When AgZnGaS3 (space group Cm) is calculated with r2SCAN, the conventional cell volume (12 atoms) is 250.4 Å³.
When AuInSn2 (space group P4/mmm) is calculated with vdW-DF2, the conventional cell volume (4 atoms) is 119.5 Å³.